According to the study of adsorption in HSE06 (starting from r2SCAN's structures), the (1 1 1) surface of perovskite BiSrO3 (remark: at this coverage) has an OH adsorption energy (HSE06) of 1.14 eV.